We ran r²SCAN on Al₃Ni₂MgLi (I4mm) and found that its formation enthalpy is -0.39 eV atom⁻¹.
When Sn₂ZnY (P4/mmm) is calculated with r²SCAN, the formation enthalpy is -0.41 eV atom⁻¹.
When Ga₄PdLa₅ (P4/mmm) is calculated with r²SCAN, the formation enthalpy is -0.64 eV atom⁻¹.
When Ga₈As₇P (F4̄3m) is calculated with r²SCAN, the formation enthalpy is -0.46 eV atom⁻¹.
We ran SG4 on Zn₃SbI₃ (Pm) and found that its formation enthalpy is -0.39 eV atom⁻¹.
When Ga₂ZnRu₂Mg (P3̄m1) is calculated with LDA, the formation enthalpy is -0.20 eV atom⁻¹.
When Cu₇Pt (Fm3̄m) is calculated with r²SCAN, the formation enthalpy is -0.09 eV atom⁻¹.
We ran r2SCAN+rVV10 on AlZn₈Mg₇OF₃₁ (Cm) and found that its formation enthalpy is -3.21 eV atom⁻¹.
We ran r2SCAN+rVV10 on Fe₂HgS₂ (I4/mmm) and found that its formation enthalpy is -0.37 eV atom⁻¹.
We ran r²SCAN on YNiCu2Ga4 (R-3m) and found that its formation enthalpy is -0.36 eV atom⁻¹.
We ran r²SCAN on WTiC₂ (R3̄m) and found that its formation enthalpy is -0.54 eV atom⁻¹.
When ScPdTe₃ (Cmcm) is calculated with r2SCAN+rVV10, the formation enthalpy is -0.75 eV atom⁻¹.
We ran r²SCAN on HgB₂S₂ (P3̄m1) and found that its formation enthalpy is -0.34 eV atom⁻¹.
We ran HSE06 on CsRb2InCl6 (R3) and found that its formation enthalpy is -1.79 eV atom⁻¹.
When LiAg2TaSe4 (Ima2) is calculated with GGA-PBEsol, the formation enthalpy is -0.37 eV atom⁻¹.
We ran r2SCAN+rVV10 on a random alloy of W0.238Mo0.762S2 (P63/mmc) and found that its formation enthalpy is -0.97 eV atom⁻¹.
When LaAu6Al3 (P1) is calculated with r²SCAN, the formation enthalpy is -0.54 eV atom⁻¹.
When Sn₃BaS₄ (Pm) is calculated with r2SCAN+rVV10, the formation enthalpy is -0.99 eV atom⁻¹.
We ran GGA-PBE on Tb2Ni2Sn (P4/mbm) and found that its formation enthalpy is -0.59 eV atom⁻¹.
We ran optB88-vdW on Bi₂Ca (Cmcm) and found that its formation enthalpy is -0.59 eV atom⁻¹.
When a random solid solution of InTaₓNb₁₋ₓO₄ (x = 0.75) (P2/c) is calculated with r²SCAN, the formation enthalpy is -2.60 eV atom⁻¹.
When Al₂Fe₂Ba₂Li₄As₅P (Pmm2) is calculated with r²SCAN, the formation enthalpy is -0.85 eV atom⁻¹.
When Mo₃VTi₄C₄ (R3m) is calculated with BEEF-vdW, the formation enthalpy is -0.41 eV atom⁻¹.
We ran LDA on V₂WO₆ (C2) (moments aligned ferromagnetically) (remark: doubtful: it includes the strain energy of another functional's geometry) and found that its formation enthalpy is -2.24 eV atom⁻¹.